DFT results

rhombohedral Li$_2$BaMg$_2$Si$_2$ (lithium barium magnesium silicide) [R$\bar{3}$m, No. 166], holes
functional: HSE06 + spin-orbit coupling
maximum S²σ/τ at 600 K for abs(S) ≥ 100 μV/K: 15 ×10¹⁰ W/(m K² s)
maximum S²σ/τ at 900 K for abs(S) ≥ 100 μV/K: 24 ×10¹⁰ W/(m K² s)

rhombohedral ScIn$_3$S$_6$ (scandium indium sulfide) [R3, No. 146], holes
functional: HSE06 + spin-orbit coupling
maximum S²σ/τ at 300 K: 16 ×10¹⁰ W/(m K² s)
maximum S²σ/τ at 600 K: 39 ×10¹⁰ W/(m K² s)
maximum S²σ/τ at 900 K: 50 ×10¹⁰ W/(m K² s)

orthorhombic Ca$_4$PNSe [Cmcm, No. 63], electrons
functional: r2SCAN + spin-orbit coupling
maximum S²σ/τ at 300 K: 3.1 ×10¹⁰ W/(m K² s)
maximum S²σ/τ at 600 K: 8.3 ×10¹⁰ W/(m K² s)
maximum S²σ/τ at 900 K: 15 ×10¹⁰ W/(m K² s)

cubic ordered CdTe$_{0.875}$Se$_{0.125}$ [F$\bar{4}$3m, No. 216], holes
functional: r2SCAN + spin-orbit coupling
remark: The undoped crystal's own electrons and holes change the coefficient by 10 μV/K or more up to 10¹⁸ per cm³ at 900 K, and the second set's often at heavier doping and lower temperature too. Those values hang on the gap, and on giving electrons and holes the same relaxation time. r2SCAN usually makes a gap too narrow. HSE06 gives these bands a gap of 1.12 eV
maximum S²σ/τ at 300 K: 5.8 ×10¹⁰ W/(m K² s)
maximum S²σ/τ at 600 K: 16 ×10¹⁰ W/(m K² s)
maximum S²σ/τ at 900 K: 27 ×10¹⁰ W/(m K² s)